With r2SCAN+rVV10, we obtain for a (10-10)-oriented surface of Ti4GeN3 (#194) a work function of 3.2 eV.
With r2SCAN+rVV10, we obtain for Fr2AuBr (R-3m) a hole mass (in the ab plane) of 2.3 m_e and a hole mass (along c) of 6.2 m_e.
With r2SCAN+rVV10 and r2SCAN, we obtain for BaIn2Se2S2 (#66) an electron Frohlich coupling of 0.992, an electron polaron binding of 27 meV, an electron polaron mass of 0.33 m_e, a hole Frohlich coupling of 1.96, a hole polaron binding of 54 meV and a hole polaron mass of 1.5 m_e.
With r2SCAN+rVV10, we obtain for ordered AgTe0.5Se0.5 (#8) an electrons per atom (filled shells, Se 4p) of 4.6 and a band centre from the Fermi level (filled shells, Se 4p) of -3.59 eV.
Calculations on Sc2HfRh3 (#65) with r²SCAN yield a wavelength (dip in reflectance) of 420 nm and a reflectance (dip in reflectance) of 30 %.
Calculations on PtCuAl (#12) with r²SCAN yield a permittivity at 633 nm (ε1) of -8.8 and a permittivity at 633 nm (ε2) of 10.
With r²SCAN, we obtain for Ba2PtAmO6 (#12) a sizes of spin moments (with spin-orbit coupling, Am) of 4.31 μB.
With r²SCAN, we obtain for Hf3Fe5P4 (#6) a plasma frequency of 1.21 eV, a rms Fermi velocity of 1.40 ×10⁵ m/s, a resistivity times mean free path of 50.0 ×10⁻¹⁶ Ω m², a lowest plasma frequency of 0.68 eV, a highest plasma frequency of 1.56 eV and a resistivity times mean free path along best axis of 33.1 ×10⁻¹⁶ Ω m².
With r2SCAN+rVV10, we obtain for K2ZnSiSe4 (Fddd) a quadrupole coupling size (Zn) of 2.85 MHz, a highest NQR line (Zn) of 0.823 MHz, a field gradient Vzz (Si) of 0.24 ×10²¹ V/m², a field gradient's asymmetry (Si) of 0.59, a field gradient Vzz (Se) of 21.5 ×10²¹ V/m² and a field gradient's asymmetry (Se) of 0.98.
With r²SCAN, we obtain for Cs3(NH3)4F3 (I-43d) an electronic permittivity of 2.33, an ionic permittivity of 4.38, a refractive index of 1.53, a birefringence of 0.000, a reflectance below the gap of 0.044 and an electronic polarisability of 19.9 Å³ per formula unit.
Calculations on Sc2AuAs (#63) with r²SCAN yield a formation energy of -1.2 eV per atom.
Calculations on MgIn2SiN4 (I-42m) (+2.4% biaxial strain in the (001) plane, other dimensions held) with MS0 yield a calculated smallest direct gap of 1.585 eV.
Calculations on cubic InSb(110) on a cubic TlBr(110) substrate with r2SCAN+rVV10 with HSE06 band edges yield a valence offset (film less substrate) of 1.71 eV.
With r²SCAN, we obtain for Y5Rh2In4 (Pbam) a shear modulus of 39.3 GPa, a Young's modulus of 100 GPa, a Poisson ratio of 0.27, a density of 6.97 g/cm³, a hydrostatic bulk modulus of 73.8 GPa and a universal anisotropy index of 0.21.
With r2SCAN+rVV10, we obtain for C2H6ClCuSe (P21/c) a vibrational free energy (50 K) of 192 meV/atom, a vibrational free energy (100 K) of 190 meV/atom, a vibrational free energy (200 K) of 180 meV/atom, a vibrational free energy (298 K) of 164 meV/atom, a vibrational free energy (600 K) of 92 meV/atom and a vibrational free energy (1000 K) of -43 meV/atom.
Calculations on Fr3SbH2 (#2) with r2SCAN+rVV10 yield a field gradient Vzz (Sb) of 41.9 ×10²¹ V/m², a field gradient's asymmetry (Sb) of 0.07, a quadrupole coupling size (Sb) of 551 MHz and a highest NQR line (Sb) of 165 MHz.
With r2SCAN+rVV10, we obtain for FeB-type TiB(101) on top of delafossite PtCoO2(0001) a work of separation of 6.89 J/m², a shortest distance across of 2.23 Å and a contact potential of -1.36 eV.
With r2SCAN+rVV10 with HSE06 band edges, we obtain for CuZn(110) deposited on SrMoO4(112) an electron barrier of 1.10 eV.
With MACE-MPA-0 (machine-learned potential), we obtain for MgCuZn2Se4 (#121) a shear modulus (Hill average) of 17.54 GPa, a Young's modulus (Hill average) of 47.03 GPa, an elastic constant C11 of 61.17 GPa, an elastic constant C12 of 41.37 GPa, an elastic constant C13 of 42.67 GPa and an elastic constant C33 of 68.30 GPa.
With r2SCAN-L, we obtain for WIr5Pd2 (#69) (using the WPt5Pd2 cell parameters) a calculated band gap of 0.0 eV.
Calculations on a Cu monovacancy in Ag3Cu3P2S8 (#1) (lattice site 1a (0.49 0.86 0.75), growth environment most favourable for its incorporation) with r2SCAN with HSE06 band edges yield a formation energy with Fermi level in mid gap of -0.63 eV.
Calculations on WFePt6 (#12) with r²SCAN yield a magnetic moment of 0.5 μB per atom.
With r²SCAN, we obtain for hexagonal disodium carbonate an electron mass (in the ab plane) of 0.64 m_e and an electron mass (along c) of 0.57 m_e.
With r²SCAN, we obtain for TiFeRhPt (#119) an elastic constant (C11) of 281 GPa, an elastic constant (C12) of 170 GPa, an elastic constant (C13) of 175 GPa, an elastic constant (C33) of 311 GPa, an elastic constant (C44) of 104 GPa and an elastic constant (C66) of 120 GPa.